DFT results

crystal; symmetry; theory; result
Ni9ZnGa2; #123; DFT (r2SCAN); cell volume V (Z = 1) 132.8 Å³
Cd3Zn2S4Te; #160; hybrid DFT (HSE06); "cell volume V (hexagonal axes) 750.2 Å³; number of formula units Z 3; volume per atom 25.01 Å³"
ordered In0.5Ga0.5As; #8; PET-OMat-S (machine-learned potential); "cell volume V 425.9 Å³; number of atoms in the cell 16; volume per atom 26.62 Å³"
Pd7Pt5; #8; DFT (r2SCAN); "cell volume V 361.7 Å³; number of atoms in the cell 24; volume per atom 15.07 Å³"
ZrHfN2; P4/mmm; DFT (r2SCAN); "cell volume V (4 atoms) 47.08 Å³; volume per atom 11.77 Å³"
PbCu6MnW8O32; #5; r²SCAN+U; cell volume V (Z = 2) 1097 Å³
AgTi3Se6; #148; DFT (PBEsol); cell volume V (hexagonal axes, 30 atoms) 627.6 Å³
CdSn3O4; #99; optB88-vdW; "cell volume V 150.8 Å³; number of atoms in the cell 8"
Zn23SiSe18S6; #8; r²SCAN+rVV10; "cell volume V 2096 Å³; number of atoms in the cell 96"
Li3YBi2Se6; #12; DFT (r2SCAN); "cell volume V 576.2 Å³; number of formula units Z 2"
NaNbOCl4; #1; rev-vdW-DF2; "cell volume V 166.5 Å³; number of formula units Z 1"
TlWAsO6; #46; DFT (r2SCAN); "cell volume V 485.6 Å³; number of atoms in the cell 36"